First-principles data

- Sc5Sn2As (No. 140): r²SCAN elastic modulus c11 135 GPa, elastic modulus c12 32.7 GPa, elastic modulus c13 64.8 GPa, elastic modulus c33 76.1 GPa, elastic modulus c44 47.4 GPa, elastic modulus c66 46.1 GPa
- Ti2Mn2RuIrSi2 (P-4m2): r²SCAN 3d-projected local density of states at the Fermi level per eV per titanium atom 0.10, 3d-projected local density of states at the Fermi level per eV per manganese atom 1.16, 4d-projected local density of states at the Fermi level per eV per ruthenium atom 0.40, 5d-projected local density of states at the Fermi level per eV per iridium atom 0.22, 3p-projected local density of states at the Fermi level per eV per silicon atom 0.030
- C9H12Cl2CuN4 (No. 2): r²SCAN+rVV10 electron effective mass at 3° from [01−1] 15 m0
- CaSb3 (C2/m): r²SCAN+rVV10 atomic volume 29.9 Å³ per atom
- PbSe (111) on top of Fe2O3 (0001): r²SCAN+rVV10 work of separation W_sep 0.88 J/m2, smallest cross-interface atomic separation 2.41 angstrom, interface dipole 0.67 eV
- NbO(AsO4) (No. 85), As_i defect, growth conditions most conducive to defect formation: r²SCAN with HSE06 band edges (remark: further charges may be stable) defect formation energy of the +5 charge state for E_F at the valence band edge -9.62 eV, defect formation energy of the +4 charge state for E_F at the valence band edge -6.54 eV, defect formation energy of the +3 charge state for E_F at the valence band edge -4.84 eV, defect formation energy of the +1 charge state for E_F at the valence band edge 2.19 eV
- Ca5As2 (No. 2): r²SCAN+rVV10 number of electrons per f.u. not assigned to any atom 0.98
- HfV2Pd8 (C2/m): r²SCAN maximum integrated spin magnetization within an atomic sphere 1.82 μB